Simulation summary

compound, symmetry, method, remark, magnetic moment [μB per formula unit]
ZnAl3GeN5, No. 20, DFT (r2SCAN), -, 0.00
InSi, No. 2, DFT (r2SCAN), -, 0.00
ZrZn8Si7Sb4As12, No. 1, r²SCANh, -, 0.00
PtGeSe4, No. 10, r²SCAN+D4, -, 0.00
Li4Mn3Fe3Sb2O16, No. 1, r²SCAN+U, -, 3.00
Zr6Au2O, P21/c, DFT (r2SCAN), -, 0.00
V3Ge2Sn, No. 156, mBEEF, doubtful; another spin order may be lower, 3.46
RbCuVN2, P-4m2, DFT (PBEsol), another spin order may be lower, 0.91
CrPd6Cu5, No. 65, DFT (r2SCAN), -, 0.00
Ta3Mn3Sb2, Pmm2, DFT (r2SCAN), another spin order may be lower, 7.62
BaThN4, No. 5, DFT (PBEsol), -, 0.00
Sr3Bi2Mn2O9, No. 42, DFT (r2SCAN), the magnetic order is undecided, 7.46
Ca2LuRuO6, No. 123, DFT (PBEsol), another spin order may be lower, 2.47
Bi5Cu4S10, No. 12, DFT (r2SCAN), -, 0.00
Na2ZnS2, No. 115, DFT (r2SCAN), -, 0.00
CsLa5H5S4, No. 160, DFT (r2SCAN), -, 0.00